Ba2SrTe3 [P-3m1] was studied in r2SCAN+rVV10, where its Ba phonon band center equals 83 cm^-1, its Sr phonon band center equals 101 cm^-1 and its Te phonon band center equals 85 cm^-1. pyrite-type SnO2 (110) [No. 205] (top layer O, then Sn2O2) was studied in DFT-r2SCAN, where its occupied surface-state energy relative to the VBM equals 0.75 eV and its mean in-plane tensile surface stress equals 2.0 N/m. L21 AlTiCo2 was studied in DFT-r2SCAN, where its ωp equals 3.93 eV, its root-mean-square Fermi velocity equals 5.48 ×10⁵ m/s and its ρ0 × λ equals 17.6 ×10⁻¹⁶ Ω m². tetragonal Ca-Pd-Ga-Al compound Ca2Pd3GaAl4 [No. 115] was studied in DFT-r2SCAN, where its minimum palladium–aluminum bond distance d_min equals 2.50 Å, its minimum gallium–aluminum bond distance d_min equals 2.56 Å and its minimum calcium–aluminum bond distance d_min equals 3.22 Å. BaMg3Pb2 [C2/m] was studied in DFT-r2SCAN, where its interband contribution to ε2 at 0.5 eV equals 20, its interband contribution to ε2 at 0.75 eV equals 23, its interband contribution to ε2 at 1 eV equals 25, its interband contribution to ε2 at 1.25 eV equals 23, its interband contribution to ε2 at 1.5 eV equals 27 and its interband contribution to ε2 at 2 eV equals 26. Within r2SCAN+rVV10, P63/mmc Tl(0001) on R-3m Ti8C5(0001) is found to have a work of separation of 2.50 J m⁻², a shortest distance across the interface of 2.82 Å and a ΔΦ (Tl relative to Ti8C5) of -1.08 eV. hexagonal SnNb4C2Te [No. 187] was studied in DFT-r2SCAN, where its Nb 4d partial density of states at the Fermi level per eV per Nb atom equals 0.80, its Sn 5s partial density of states at the Fermi level per eV per Sn atom equals 0.028, its Sn 5p partial density of states at the Fermi level per eV per Sn atom equals 0.23, its C 2p partial density of states at the Fermi level per eV per C atom equals 0.084, its Te 5s partial density of states at the Fermi level per eV per Te atom equals 0.017 and its Te 5p partial density of states at the Fermi level per eV per Te atom equals 0.15. Within DFT-r2SCAN, tetragonal Zr2Pt2InSb (zirconium platinum indium antimonide) [No. 122] (evaluated at temperature T = 300 K) is found to have a 50% thermal conductivity accumulation frequency at 100 nm grain size of 77 cm^-1 and a 90% thermal conductivity accumulation frequency at 100 nm grain size of 150 cm^-1. Within DFT-r2SCAN, trechmannite (AgAsS2) is found to have a temperature derivative of the conduction band minimum energy at 300 K without thermal expansion of -0.48 meV/K, a ZPR_c at fixed lattice constants of -112 meV and a phonon-induced CBM shift at T = 300 K in a fixed cell of -210 meV. In5GaSb6 [Pmm2] was studied in DFT-HSE06, where its calculated largest eigenvalue gap in the neighborhood of the Fermi level equals 0.332 eV and its calculated E_LUMO − E_HOMO equals 0.332 eV. Within DFT-r2SCAN, the (110) surface of Sc4V23Ge24Sb [C2] is found to have a surface formation energy of 1.52 J m⁻². monoclinic BaV10O17 (barium vanadium oxide) [No. 15] (transition: Curie) was studied in r2SCAN+U linear response, where its mean-field Curie temperature from linear-response theory equals 621 K. TaNbAs2P2 [P1] was studied in rev-vdW-DF2 (remark: doubtful: it includes the strain energy of another functional's geometry), where its E_mix (ref. TaNbAs4 and TaNbP4, both Cm) equals 20.95 meV per atom. Within DFT-r2SCAN, tetragonal YNbO4 (yttrium niobium oxide) [No. 141] is found to have a lowest Γ-point phonon frequency excluding acoustic modes (imaginary reported as negative) of 87.31 cm^-1, an average ε∞ of 3.771, a static refractive index n(0) averaged over directions of 1.942 and a refractive index difference ne − no of 0.146. rhombohedral Pd-Pt-Au compound PdPt2Au [No. 166] was studied in DFT-r2SCAN, where its real permittivity ε′ at 633 nm equals -17 and its imaginary permittivity ε″ at 633 nm equals 19. huntite-type YAl3B4O12 was studied in DFT-r2SCAN, where its peak center of the strongest Raman line equals 1023 cm^-1, its percentage share of the strongest Raman line in the spectrum's area equals 28, its Raman efficiency dS/dΩ of the most intense line equals 11 ×10⁻⁹ per cm per sr, its Raman efficiency (total) equals 41 ×10⁻⁹ per cm per sr and its directionally averaged high-frequency permittivity equals 3.08. Within DFT-r2SCAN, orthorhombic ordered Sr0.5Ca0.5CO3 [No. 26] is found to have a shear modulus G of 31 GPa and an elastic modulus of 81 GPa. hexagonal Zr5Si3(10-10) on orthorhombic PrScO3(100) was studied in r2SCAN+rVV10 (remark: this method failed a lab check: work of separation), where its work of separation equals 2.34 J m⁻². Experiment gives LiNbO3 (R3c) a formation enthalpy of -1338 kJ/mol. Within DFT-r2SCAN, LiNbO3 [Pbcm] is found to have a heat of formation of -2.77 eV atom⁻¹. Within strained cells' stresses (r2SCAN), tetragonal Ag2CuTaTe4 (silver copper tantalum telluride) [No. 111] (temperature: 600, bands: hse06, carriers: electrons, doping: 19) is found to have a longitudinal modulus used as AMSET input of 41 GPa. Within DFT-r2SCAN, ScZr2FeCu2Al3 [Amm2] is found to have a net magnetization of 0.00 μB/atom. Within DFT-HSE06, monoclinic RbMoBr6 (rubidium molybdenum bromide) [No. 15] is found to have a size of the largest magnetic moment inside any molybdenum atomic sphere of 0.81 μ_B. Within r2SCAN+U shifted to the HSE06 gap, trigonal CsTlUBr6 (cesium thallium uranium bromide) [No. 163] is found to have an index of refraction at 589 nm for light polarized perpendicular to the c-axis of 1.78 and a refractive index for 589 nm light polarised parallel to the c-axis of 1.73. Within r2SCAN+rVV10, trigonal Na3Si2B6 [No. 164] is found to have a density ρ of 2.16 g cm⁻³, a signed distance to the hull of all other phases (positive above) of 29 meV per atom and a cohesive energy of 4.72 eV atom⁻¹. hexagonal CsKPdGe2 (cesium potassium palladium germanide) [No. 187] was studied in rev-vdW-DF2, where its CBM effective mass equals 0.31 m_e. Na3Sc3RuO8 [R-3m] was studied in DFT-HSE06, where its calculated minimum direct band gap equals 2.12 eV. Within r2SCAN + SOC, anti-K2NiF4-type Sr4Sb2O is found to have an a-axis electrical conductivity per relaxation time σ/τ of the undoped material at 600 K of 6.6e-05 ×10¹⁸ per Ω m s, an a-axis electrical conductivity per relaxation time σ/τ of the undoped material at 900 K of 0.0051 ×10¹⁸ per Ω m s, a conductivity-to-relaxation-time ratio (undoped, c direction, 600 K) of 1.8e-05 ×10¹⁸ per Ω m s and a conductivity-to-relaxation-time ratio (undoped, c direction, 900 K) of 0.0014 ×10¹⁸ per Ω m s. orthorhombic PbCuScSe3 (lead copper scandium selenide) [No. 63] was studied in DFT-r2SCAN, where its mean net atomic charge of Pb from Bader analysis equals 1.06 e, its mean net atomic charge of Cu from Bader analysis equals 0.32 e, its mean net atomic charge of Sc from Bader analysis equals 1.78 e and its mean net atomic charge of Se from Bader analysis equals -1.05 e. Si on Hf's site in HfO2 [Pca21] was studied in r2SCAN with HSE06 band edges (remark: further charges may be stable), where its zero-phonon line for hole capture in charge state -1 equals 4.74 eV, its Franck–Condon relaxation energy on hole trapping by the -1 charge state equals 2.06 eV, its avg. phonon energy (h⁺ capture at q = -1) equals 49 meV, its lower bound to the Huang-Rhys S factor for hole capture at a centre in charge state -1 equals 42.0, its classical barrier ΔEb for non-radiative hole capture in the -1 charge state equals 0.87 eV and its PL peak position for radiative hole capture by the -1 charge state equals 2.68 eV. beta-Nb3Br8 was studied in RPBE (remark: it relaxed far from the starting structure), where its heat of formation equals -0.90 eV atom⁻¹. SrMgV(PO4)2 [P-1] was studied in r2SCAN+U, where its C44 equals 57.0 GPa, its C55 equals 45.3 GPa, its C66 equals 49.0 GPa, its C14 equals 15.4 GPa, its C15 equals 13.1 GPa and its C16 equals 4.3 GPa. the MgS0.625Se0.375/Hg0.375Mg0.625Se interface, pseudomorphic on InP(001) was studied in HSE06 + SOC, where its Ec(Hg0.375Mg0.625Se) - Ec(MgS0.625Se0.375) equals -1.254 eV, its Ev(MgS0.625Se0.375) - Ev(Hg0.375Mg0.625Se) equals -0.880 eV, its calculated bandgap of MgS0.625Se0.375 equals 3.826 eV and its calculated bandgap of Hg0.375Mg0.625Se equals 1.692 eV.